{"compound": "Ca1 Pt1 Zn1", "space_group": "P6_3/mmc", "method": "r2SCAN meta-GGA", "DOS(EF) [per eV per atom]": 0.36}